* CaMg2N2 (P-3m1), C on N's site: r²SCAN with HSE06 band edges emission width at 300 K (electron capture at charge 0) 0.50 eV
* Ga3AlP4 (I-42m), P on Ga's site, site 2a at 0 0 0: r²SCAN with HSE06 band edges emission width at 300 K (electron capture at charge +2) 0.32 eV
* LaGaTe2 (P21/m), O on Te's site, site 2e at 0.7 0.25 0.42: r²SCAN+rVV10 with HSE06 band edges (remark: further charges may be stable) emission width at 300 K (hole capture at charge -2) 0.31 eV
* HoNaRb2F6 (I4/m), barium-on-rubidium substitution (Ba_Rb): r²SCAN with HSE06 band edges (remark: further charges may be stable) emission width at 300 K (hole capture at charge 0) 0.80 eV
* corundum-type Ga2O3, substitutional Tm impurity at the Ga site: r²SCAN with HSE06 band edges emission width at 300 K (electron capture at charge +1) 0.70 eV
* AuCl (I41/amd), sulfur-on-chlorine substitution (S_Cl): r²SCAN+rVV10 with HSE06 band edges emission width at 300 K (electron capture at charge 0) 0.19 eV
* Cd3Mg2TeS4 (I-4m2), iron-on-magnesium substitution (Fe_Mg): r²SCAN+rVV10 with HSE06 band edges emission width at 300 K (electron capture at charge +1) 0.33 eV
* CaB4O7 (Pmn21), N on O's site, site 4b at 0.23 0.86 0.66: r²SCAN with HSE06 band edges (remark: further charges may be stable) emission width at 300 K (electron capture at charge 0) 1.04 eV
* Hf2MgO5 (Cmcm), magnesium self-interstitial (Mg_i): r²SCAN with HSE06 band edges (remark: further charges may be stable) emission width at 300 K (hole capture at charge 0) 0.69 eV
* Au2Sr4BaO8 (I4/mmm), nitrogen-on-oxygen substitution (N_O): r²SCAN with HSE06 band edges emission width at 300 K (hole capture at charge -1) 0.49 eV
* CuYBaTe3 (Cmcm), iron-on-copper substitution (Fe_Cu): r²SCAN+rVV10 with HSE06 band edges emission width at 300 K (hole capture at charge 0) 0.27 eV
* gamma-BiB3O6, fluorine-on-oxygen substitution (F_O), Wyckoff 4e, x = 0.23, y = 0.58, z = 0.94: r²SCAN with HSE06 band edges emission width at 300 K (hole capture at charge 0) 0.69 eV